| Compound | Space group | System | Theory | Remark | Result |
|---|---|---|---|---|---|
| Al2SeS2 | I41md | - | r2SCAN+rVV10 | - | in-plane (ab) hole effective mass 2.1 m_0; c-axis hole mass m_h,c 9.8 m_0 |
| CrKP2S3Se4 | C2 | - | r2SCAN+rVV10 | - | total magnetic moment per atom 0.0 μB/atom |
| AuGeSm | P6_3mc | - | r²SCAN | 4f levels left out | calculated band gap with SOC 0.00 eV |
| C2Ca2Re | Pnma | compare: mixture | BEEF-vdW against the same mixture relaxed again | - | E(compound) − E(competing-phase mixture) in BEEF-vdW 91 meV atom⁻¹ |
| Ni5RhTi2 | Pbam | - | r²SCAN | - | Ti 3d contribution to N(E_F) in states per eV per Ti atom 0.14; Ni 3d contribution to N(E_F) in states per eV per Ni atom 0.64; Rh 4d contribution to N(E_F) in states per eV per Rh atom 0.45 |
| BaO4Y2 | Cmcm | - | HSE | - | optical dielectric constant 3.78; refraction index 1.94; birefringence Δn 0.057; below-bandgap Fresnel reflectance 0.103; electronic polarizability 12.7 Å³ per formula unit |
| Sr5CaZn6 | Cmmm | - | r²SCAN | - | electric field gradient V_zz at Ca 0.20 ×10²¹ V/m²; Ca quadrupolar asymmetry parameter η_Q 0.28; Ca NQCC (absolute value) 0.200 MHz; highest pure quadrupole resonance frequency of calcium 0.043 MHz |
| Sr2CaIrO6 | P21/c | - | r2SCAN and HSE06 | - | position of the strongest infrared absorption band 595 1/cm; maximum IR mode intensity 1674 km/mol; total infrared intensity 9797 km/mol; largest ω_LO among the polar modes 734 1/cm |
| BiNiSe | P213 | - | r²SCAN | - | Drude plasma energy 2.7 eV; ⟨v_F²⟩^(1/2) 0.31 ×10⁶ m/s; electron–phonon coupling-weighted log-average phonon energy ħω_log 14 meV; Allen–Dynes root-mean-square phonon frequency ω_2 17 meV; EPC constant λ × second moment of the phonon energy ⟨ω²⟩ 84 meV²; median phonon energy weighted by α²F(ω)/ω 15 meV |
| O6TaYZr | P4_2nm | - | r²SCAN | - | static dielectric constant κ 33 |
| La2MgPt2 | P4/mbm | - | r²SCAN | - | electric field gradient V_zz at La -6.22 ×10²¹ V/m²; La NQCC (absolute value) 31.0 MHz; highest pure quadrupole resonance frequency of lanthanum 6.64 MHz; electric field gradient V_zz at Mg 0.74 ×10²¹ V/m²; Mg quadrupolar asymmetry parameter η_Q 0.00 |
| V2MnIr2CuGa2 | P-4m2 | - | r²SCAN | - | mean Bader charge on vanadium atoms 1.12 e; mean Bader charge on manganese atoms 0.41 e; mean Bader charge on iridium atoms -1.61 e; mean Bader charge on copper atoms -0.08 e; mean Bader charge on gallium atoms 0.33 e |
| Ba2Fe2O7 | Fd-3m | - | r²SCAN | doubtful: the cells may be in different spin or electronic states, so their differences needn't come from the stated change | density of electronic states g(E) within roughly 0.4 eV on either side of the Fermi level 0.509 states/eV per atom; spin polarization near the Fermi level 25.04 %; highest spin magnetic moment among all atomic sites 2.898 μB |
| anti-ThCr2Si2-type Gd2BiO2(103)/fcc Cu(111) interface, fit 3 | - | - | r2SCAN+rVV10 | - | work of separation 1.54 J m⁻²; shortest interatomic distance across the interface 2.05 angstrom; contact potential difference Φ(Gd2BiO2) − Φ(Cu) -1.37 eV |
| Cmcm Zr3AlN(010) on C2/m In2Si2O7(010) | - | - | r2SCAN+rVV10 | this method failed a lab check: work of separation | work of separation 3.40 J m⁻² |
| UIr2Zn20 | Fd-3m | - | r²SCAN | - | J_s 0.084 T; degree of spin polarisation at the Fermi energy 22 % |
| MgO5V2 | Cmcm | - | r2SCAN+U with the gap of HSE06, with independent particles | - | imaginary part of the film's refractive index at 365 nm 0.00; film refractive index at 365 nm 2.03 |
| HgPb3Se4 | P4/mmm | - | vdW-DF3-opt2 | - | density of electronic states g(E) within roughly 0.2 eV on either side of the Fermi level 0.161 states/eV per atom |
| Cu4Ga3La2Pd | P-4m2 | - | r²SCAN | - | worst-axis ρ_0λ 24.0 ×10⁻¹⁶ Ω m² |
| TaRhP | Pnma | - | r²SCAN | - | formation enthalpy -0.9 eV per atom |
| Ga4IrRh3Sr2 | P-4m2 | - | r²SCAN | - | electric field gradient V_zz at Sr 1.07 ×10²¹ V/m²; Sr quadrupolar asymmetry parameter η_Q 0.87; Sr NQCC (absolute value) 7.86 MHz; highest pure quadrupole resonance frequency of strontium 1.23 MHz |
| CdMg2O4Zn | I-42m | - | r²SCAN | without LO-TO splitting | highest optical phonon frequency at Γ 532 1/cm |
| Au2Cu2Zn3 | R-3m | - | r²SCAN | - | real dielectric function ε_1(633 nm) -15; imaginary part of the relative permittivity at 633 nm 5.7 |
| rhombohedral Al4C3(0001) with a rhombohedral YOF(01-12) overlayer, fit 2 | - | - | r2SCAN+rVV10 with HSE06 band edges | - | ΔE_v (YOF relative to Al4C3) -3.61 eV; ΔE_c (YOF relative to Al4C3) 0.903 eV |